First-principles data

When O$_{6}$Sc$_{2}$Sr$_{3}$ [I4/mmm] is calculated with r²SCAN, the lowest optical phonon at the zone centre (negative if imaginary) is 68.72 cm⁻¹, the mean electronic relative permittivity is 3.735, the long-wavelength refractive index (mean over directions) is 1.933 and the birefringence (extraordinary less ordinary index) is -0.009.
When Ca$_{4}$NiSe$_{6}$ [R-3c] is calculated with PET-OMAD-S (machine-learned potential), the lowest optical phonon at the zone centre (negative if imaginary) is 25.98 cm⁻¹.
We ran PBEsol on Ga2AlN3 [I-4m2] (+1.6% uniaxial strain along [110]) and found that its lowest optical phonon at the zone centre (negative if imaginary) is 173.4 cm⁻¹, its mean lattice thermal conductivity at 300 K is 110.2 W/(m K), its lattice thermal conductivity across the c axis at 300 K is 127.1 W/(m K) and its mean lattice thermal conductivity at 300 K with a single isotope of each element is 119.9 W/(m K).
When AlMnSi [I4mm] is calculated with LDA, the lowest optical phonon at the zone centre (negative if imaginary) is 313.6 cm⁻¹.
We ran PBEsol on Ca$_{2}$O$_{6}$TaZr [Fm-3m] and found that its lowest optical phonon at the zone centre (negative if imaginary) is -206.4 cm⁻¹.
When GeSi$_{9}$ [R3m] is calculated with r²SCAN, the lowest optical phonon at the zone centre (negative if imaginary) is 74.57 cm⁻¹.
When Ag$_{2}$Al$_{2}$Sr [I4/mmm] is calculated with WC, the lowest optical phonon at the zone centre (negative if imaginary) is 37.39 cm⁻¹.
When CuF$_{6}$Pt [R-3] (uniaxial [0001] strain of -2%) is calculated with SevenNet-0 (machine-learned potential), the lowest optical phonon at the zone centre (negative if imaginary) is 98.88 cm⁻¹.
We ran PBEsol on Cd$_{4}$GeS$_{5}$ [I4/mmm] (cell parameters taken from Cd$_{4}$SnS$_{5}$) and found that its lowest optical phonon at the zone centre (negative if imaginary) is -127.1 cm⁻¹.
We ran SevenNet-0 (machine-learned potential) on Mg$_{2}$O$_{6}$TiZr [C2/m] and found that its lowest optical phonon at the zone centre (negative if imaginary) is -152.3 cm⁻¹.
When At$_{2}$Cd [R-3m] (at p = 1 GPa) is calculated with optB88-vdW, the lowest optical phonon at the zone centre (negative if imaginary) is 39.81 cm⁻¹.
When Pb$_{3}$Si$_{5}$ [I-42m] is calculated with PBEsol, the lowest optical phonon at the zone centre (negative if imaginary) is 45.19 cm⁻¹.
We ran PET-OMat-S (machine-learned potential) on IrNi$_{2}$RuSi$_{8}$ [P4/mmm] and found that its lowest optical phonon at the zone centre (negative if imaginary) is 109.1 cm⁻¹.
When Cu$_{2}$FeS$_{4}$Si [I-42m] is calculated with PBEsol (remark: not the ground state), the lowest optical phonon at the zone centre (negative if imaginary) is 89.32 cm⁻¹.
When CaLaZn$_{4}$ [F-43m] is calculated with PBEsol, the lowest optical phonon at the zone centre (negative if imaginary) is 107.3 cm⁻¹, the electron-phonon coupling constant λ is 0.429 and the electrons' mean free path at 300 K is 5.689 nm.
We ran PET-OMat-S (machine-learned potential) on N$_{2}$NbTiZr [R3m] and found that its lowest optical phonon at the zone centre (negative if imaginary) is 113.7 cm⁻¹.
We ran PET-OMAD-S (machine-learned potential) on NbTa$_{4}$W [C2/m] (-0.8% equibiaxial strain in (010)) and found that its lowest optical phonon at the zone centre (negative if imaginary) is 94.31 cm⁻¹.
We ran r²SCAN on Ca$_{2}$Cs$_{4}$STe$_{3}$ [Cm] ([001], [010] shear strain component = +4.5%) and found that its lowest optical phonon at the zone centre (negative if imaginary) is 24.51 cm⁻¹, its mean electronic relative permittivity is 3.577 and its long-wavelength refractive index (mean over directions) is 1.891.
We ran PET-MAD-S 1.6 (machine-learned potential) on GaPd$_{2}$Pt$_{6}$ [Imm2] and found that its lowest optical phonon at the zone centre (negative if imaginary) is 83.17 cm⁻¹.
When Cs2K2OAt2 [I4/mmm] is calculated with PET-MAD-S 1.6+D3(BJ) (machine-learned potential), the lowest optical phonon at the zone centre (negative if imaginary) is 28.19 cm⁻¹.
We ran PBEsol+D3(BJ) on HInSe$_{2}$ [R3m] (remark: doubtful) and found that its lowest optical phonon at the zone centre (negative if imaginary) is 111.4 cm⁻¹.
We ran HISS on Pd$_{3}$Si$_{2}$Zr [P6/mmm] and found that its lowest optical phonon at the zone centre (negative if imaginary) is -71.35 cm⁻¹.
When 2H-chromium disulfide ([11-20], [0001] shear strain component = +3.6%) is calculated with HSE06+D3, the lowest optical phonon at the zone centre (negative if imaginary) is 17.64 cm⁻¹.
We ran PBEsol on ScInS3 [R3c] and found that its lowest optical phonon at the zone centre (negative if imaginary) is 76.13 cm⁻¹, its mean electronic relative permittivity is 9.060, its long-wavelength refractive index (mean over directions) is 3.010 and its birefringence (extraordinary less ordinary index) is -0.022.
When Be$_{4}$OS$_{3}$ [P-43m] is calculated with LDA, the lowest optical phonon at the zone centre (negative if imaginary) is 241.5 cm⁻¹, the mean electronic relative permittivity is 5.292, the long-wavelength refractive index (mean over directions) is 2.300 and the birefringence (extraordinary less ordinary index) is 0.000.
When ScSiTe$_{3}$ [P-31m] is calculated with r²SCAN+D3(BJ), the lowest optical phonon at the zone centre (negative if imaginary) is 58.31 cm⁻¹.
When AgS$_{2}$Sc [P3m1] is calculated with HISS+SOC, the lowest optical phonon at the zone centre (negative if imaginary) is 43.76 cm⁻¹.
We ran r²SCAN on Au$_{2}$Pt$_{3}$ [R-3m] ([11-20], [0001] shear strain component = +4.5%) and found that its lowest optical phonon at the zone centre (negative if imaginary) is 24.00 cm⁻¹.
We ran GFN1-xTB (tight binding) on CGeSi$_{2}$ [Fmm2] (uniaxial strain ∥ [001]: -2.4%, transverse dimensions constant) and found that its lowest optical phonon at the zone centre (negative if imaginary) is 131.1 cm⁻¹.
When InMnPd$_{2}$ [Fm-3m] (at p = 5 GPa) is calculated with PET-OMat-S (machine-learned potential), the lowest optical phonon at the zone centre (negative if imaginary) is 117.3 cm⁻¹.
We ran r²SCAN+D4 on cubic perovskite rubidium magnesium chloride (-0.5% equibiaxial strain in (110)) and found that its lowest optical phonon at the zone centre (negative if imaginary) is 75.34 cm⁻¹, its mean electronic relative permittivity is 2.728 and its long-wavelength refractive index (mean over directions) is 1.651.
When rutile tantalum dioxide is calculated with PET-OMat-S (machine-learned potential), the lowest optical phonon at the zone centre (negative if imaginary) is 78.37 cm⁻¹.